Calculated properties

When YSeO<sub>3</sub>F (P2<sub>1</sub>/m, monoclinic) (-0.75% uniaxial deformation along [100]) is calculated with r2SCAN, the energy relative to the unstrained structure is 0.461 meV atom⁻¹ and the longitudinal stress in uniaxial tension (+) or compression (−) is -1.170 GPa.
We ran MACE-MPA-0+D3(BJ) (machine-learned potential) on pseudocubic Si3P4 (P-43m) (-1.5% biaxial strain in the (110) plane) and found that its energy relative to the unstrained structure is 4.397 meV atom⁻¹ and its mean biaxial stress (tension positive) is -2.620 GPa.
We ran TM on AgCd<sub>2</sub>AlTe<sub>4</sub> (I-42m, tetragonal) (+1.5% (001) biaxial strain) and found that its energy relative to the unstrained structure is 1.397 meV atom⁻¹ and its mean biaxial stress (tension positive) is 0.491 GPa.
When C3H5N9 (P-1) (+2% biaxial strain in the (001) plane, other dimensions held) is calculated with r2SCAN+D3(BJ), the energy relative to the unstrained structure is 1.287 meV atom⁻¹ and the mean biaxial stress (tension positive) is 1.062 GPa.
We ran CHGNet 0.3.0 (machine-learned potential) on γ′-Pt<sub>3</sub>Al (-0.8% (110) biaxial strain) and found that its energy relative to the unstrained structure is 0.824 meV atom⁻¹ and its mean biaxial stress (tension positive) is -1.183 GPa.
We ran r2SCAN on In<sub>3</sub>Ga<sub>3</sub>P<sub>2</sub>As<sub>4</sub> (P3m1, trigonal) (+1.6% (11-20) biaxial strain) and found that its energy relative to the unstrained structure is 5.206 meV atom⁻¹ and its mean biaxial stress (tension positive) is 2.177 GPa.
We ran MACE-MPA-0 (machine-learned potential) on La<sub>2</sub>YO<sub>3</sub> (P-3m1, trigonal) (-1.2% (0001) biaxial strain) and found that its energy relative to the unstrained structure is 3.268 meV atom⁻¹ and its mean biaxial stress (tension positive) is -2.765 GPa.
We ran MACE-MPA-0+D3(BJ) (machine-learned potential) on CuNbO3 (C2/m) (+1% biaxial strain in the (001) plane) and found that its energy relative to the unstrained structure is 0.900 meV atom⁻¹ and its mean biaxial stress (tension positive) is 1.033 GPa.